At the DFT-r2SCAN level, PtCo₂ [Fd3̄m] (spins up-up-down-down) (remark: doubtful) shows an energy referenced to the solution from a parallel initial spin alignment of 358.7 meV per Co atom.